Computed values

[anisotropic Eliashberg theory in r²SCAN] Zr4N5 in C2/m, #12: r2SCAN superconducting critical temperature from the anisotropic Eliashberg equations with any spin–orbit coupling (SOC) correction applied = 9.4 K
[anisotropic Eliashberg theory in r²SCAN] Zr3GeN in Cmcm, #63: r2SCAN superconducting critical temperature from the anisotropic Eliashberg equations with any spin–orbit coupling (SOC) correction applied = 0.2 K
[anisotropic Eliashberg theory in r²SCAN] In3Pd2Mg in Cmcm, #63: r2SCAN superconducting critical temperature from the anisotropic Eliashberg equations with any spin–orbit coupling (SOC) correction applied = 0.0 K